DFT results

GGA-PBEsol gives Tb₂CdTl₃ (space group P3m1) a ρ_calc of 11.41 g/cc and a DOS at the Fermi level of 0.49 per eV per atom.
r2SCAN+U+rVV10 predicts that MnSbF8 (space group Cmcm) has a ρ_calc of 3.90 g/cc and an energy relative to the most stable decomposition products of 38 meV per atom.
r2SCAN+rVV10 predicts that Ag₂SnBr₆ (space group Cm) has a ρ_calc of 5.28 g/cc, an energy relative to the most stable decomposition products of 64 meV per atom and an atomization energy per atom of 2.63 eV/atom.
As measured, Na2O2 (hexagonal, P-62m) has a density of 2.6 g/cm³. r2SCAN+rVV10 predicts that Na₂O₂ (space group P4/mbm) has a ρ_calc of 2.48 g/cc, an energy relative to the most stable decomposition products of 65 meV per atom and an atomization energy per atom of 3.16 eV/atom.